Calculated properties

CsRh<sub>6</sub>Al<sub>4</sub>Bi<sub>2</sub> intermetallic (No. 123) by DFT-r2SCAN → unit cell volume (Z = 1) 253.8 Å³
ScMoN3 (Pmc21) by DFT-PBEsol → unit cell volume 116.3 Å³, number of atoms in the cell 10
ZrSiO<sub>4</sub> (No. 166) by DFT (LDA) → unit cell volume (hexagonal axes, Z = 3) 165.2 Å³
Mg<sub>15</sub>Os<sub>6</sub>Sb<sub>2</sub>H<sub>36</sub> (No. 6) by DFT-r2SCAN → unit cell volume (59 atoms) 584.7 Å³, volume per atom 9.910 Å³
Ti2Ag5B2 (Pmmn) by DFT-r2SCAN → unit cell volume 259.0 Å³, number of formula units Z 2
ScPO<sub>4</sub> (No. 20) by DFT-r2SCAN → unit cell volume 517.7 Å³, number of atoms in the cell 24
scandium indium aluminum nitride ScIn<sub>2</sub>Al<sub>3</sub>N<sub>6</sub> (No. 156) by DFT-PBEsol → unit cell volume (Z = 1) 152.8 Å³
In<sub>2</sub>GaAsP<sub>2</sub> (No. 99) by DFT-PBE → unit cell volume 130.7 Å³, number of formula units Z 1
rubidium telluride Rb<sub>2</sub>Te<sub>2</sub> (No. 55) by vdW-DF-cx → unit cell volume 304.4 Å³, number of atoms in the cell 8
barium strontium niobium oxide Ba<sub>3</sub>SrNb<sub>2</sub>O<sub>9</sub> (No. 164) by DFT-r2SCAN → unit cell volume 235.1 Å³, number of atoms in the cell 15
Ti<sub>4</sub>B<sub>2</sub>PSe (No. 187) by MACE-MPA-0 (machine-learned potential) → unit cell volume (8 atoms) 111.9 Å³, volume per atom 13.98 Å³
Mo<sub>2</sub>Co<sub>3</sub>Ni<sub>3</sub> intermetallic (No. 187) by DFT-r2SCAN → unit cell volume 90.97 Å³, number of formula units Z 1, volume per atom 11.37 Å³
zinc antimonide ZnSb<sub>2</sub> (No. 205) by DFT (LDA) → unit cell volume 281.1 Å³, number of atoms in the cell 12
Sm<sub>2</sub>Pd<sub>2</sub>In intermetallic (No. 127) by DFT-r2SCAN → unit cell volume 229.0 Å³, number of atoms in the cell 10
calcium silver silicide Ca<sub>3</sub>Ag<sub>2</sub>Si (No. 123) by r²SCAN+SOC → unit cell volume 145.1 Å³, number of atoms in the cell 6
Ir2Pt5Ge3Si5 (R3m) by GAM → unit cell volume (hexagonal axes, 45 atoms) 761.7 Å³, volume per atom 16.93 Å³
zirconium silver silicide Zr<sub>2</sub>AgSi (No. 139) by DFT-r2SCAN → unit cell volume (8 atoms) 149.9 Å³
wurtzite CdSe (P63mc) by PBE+D3 → unit cell volume 114.5 Å³, number of formula units Z 2
Zr3VS8 (P2/m) by PBE+D3(BJ) → unit cell volume (12 atoms) 244.2 Å³
lanthanum rhodium selenide La<sub>3</sub>RhSe<sub>2</sub> (No. 139) by HSEsol+SOC → unit cell volume (12 atoms) 325.5 Å³
wurtzite HgTe (No. 186) by PW91 → unit cell volume 146.8 Å³, number of formula units Z 2, volume per atom 36.69 Å³
Cu<sub>3</sub>Rh intermetallic (No. 71) by DFT-PBEsol → unit cell volume 95.96 Å³, number of formula units Z 2, volume per atom 12.00 Å³
NaCu<sub>2</sub>Al<sub>3</sub> intermetallic (No. 191) by DFT-r2SCAN → unit cell volume (Z = 1) 100.6 Å³, volume per atom 16.76 Å³
magnesium aluminum sulfide MgAl<sub>2</sub>S<sub>4</sub> (No. 62) by DFT-r2SCAN → unit cell volume 537.9 Å³, number of atoms in the cell 28, volume per atom 19.21 Å³